First-principles data

formula & space group & functional & magnetic polarization J (spin only) [T] \\
\hline
Mn4Co3 & R-3 & r2SCAN+SOC & 1.83 \\
Na2FeTeO6 & R3 & r2SCAN+SOC & 0.38 \\
MnMg14Y & P-6m2 & r2SCAN+SOC & 0.15 \\
CrNaGeSe3 & P2_1/m & r2SCAN+SOC & 0.26 \\
V4MgS8 & F-43m & r2SCAN+SOC & 0.29 \\